At the r2SCAN level, As1 Hf1 Lu1 Se1 (R3m, #160) shows a cell volume V (hexagonal axes, 12 atoms) of 254.2 Å³ and a volume per atom of 21.18 Å³. According to PBEsol, In2BP3 (P3m1) has a unit cell volume of 123.7 Å³, a number of atoms in the cell of 6 and a volume per atom of 20.62 Å³. According to sX-LDA, sodium cyanamide (C2/m, #12) has a cell volume (Z = 2) of 120.8 Å³ and a volume per atom of 12.08 Å³. According to LDA, fcc tantalum metal has a volume of the conventional unit cell (4 atoms) of 70.93 Å³ and a volume per atom of 17.73 Å³.